Calculations on BCFe2Zr (space group Cmcm) with DFT (r2SCAN) yield an unscreened plasma frequency of 2.92 eV, a root-mean-square Fermi velocity of 3.21 ×10⁵ m/s, a ρλ of 19.8 ×10⁻¹⁶ Ω m², a smallest principal plasma frequency of 2.08 eV, a largest principal value of ωp of 3.35 eV and a ρλ product along the best axis of 15.6 ×10⁻¹⁶ Ω m². Calculations on Al2HfLaNi4 (space group P-6m2) with DFT (r2SCAN) yield an unscreened plasma frequency of 3.81 eV, a root-mean-square Fermi velocity of 3.44 ×10⁵ m/s, a ρλ of 13.9 ×10⁻¹⁶ Ω m², a smallest principal plasma frequency of 2.18 eV, a largest principal value of ωp of 4.41 eV and a ρλ product along the best axis of 10.5 ×10⁻¹⁶ Ω m². Calculations on CGe3Nb5 (space group P63/mcm) with DFT (r2SCAN) yield an unscreened plasma frequency of 2.68 eV, a root-mean-square Fermi velocity of 3.36 ×10⁵ m/s, a ρλ of 24.7 ×10⁻¹⁶ Ω m², a smallest principal plasma frequency of 2.41 eV, a largest principal value of ωp of 3.14 eV and a ρλ product along the best axis of 18.2 ×10⁻¹⁶ Ω m². With DFT (r2SCAN), we obtain for In3Ir2PtY3 (space group P-62m) an unscreened plasma frequency of 3.73 eV, a root-mean-square Fermi velocity of 4.47 ×10⁵ m/s, a ρλ of 17.1 ×10⁻¹⁶ Ω m², a smallest principal plasma frequency of 2.91 eV, a largest principal value of ωp of 4.97 eV and a ρλ product along the best axis of 10.3 ×10⁻¹⁶ Ω m². With DFT (r2SCAN), we obtain for IrNi2Ta (space group Cmcm) an unscreened plasma frequency of 2.10 eV, a root-mean-square Fermi velocity of 2.80 ×10⁵ m/s, a ρλ of 40.6 ×10⁻¹⁶ Ω m², a smallest principal plasma frequency of 1.81 eV, a largest principal value of ωp of 2.34 eV and a ρλ product along the best axis of 24.9 ×10⁻¹⁶ Ω m². Calculations on Sr3AgZn3 (space group C2/m) with DFT (r2SCAN) yield an unscreened plasma frequency of 3.05 eV, a root-mean-square Fermi velocity of 3.67 ×10⁵ m/s, a ρλ of 22.0 ×10⁻¹⁶ Ω m², a smallest principal plasma frequency of 2.02 eV, a largest principal value of ωp of 3.73 eV and a ρλ product along the best axis of 15.3 ×10⁻¹⁶ Ω m². With DFT (r2SCAN), we obtain for LaYPd2In4 (space group Amm2) an unscreened plasma frequency of 3.34 eV, a root-mean-square Fermi velocity of 4.04 ×10⁵ m/s, a ρλ of 19.9 ×10⁻¹⁶ Ω m², a smallest principal plasma frequency of 2.84 eV, a largest principal value of ωp of 3.62 eV and a ρλ product along the best axis of 17.9 ×10⁻¹⁶ Ω m². With DFT (r2SCAN), we obtain for Ca2Pt7 (space group R-3m) an unscreened plasma frequency of 3.70 eV, a root-mean-square Fermi velocity of 4.59 ×10⁵ m/s, a ρλ of 17.8 ×10⁻¹⁶ Ω m², a smallest principal plasma frequency of 2.84 eV, a largest principal value of ωp of 4.06 eV and a ρλ product along the best axis of 15.2 ×10⁻¹⁶ Ω m².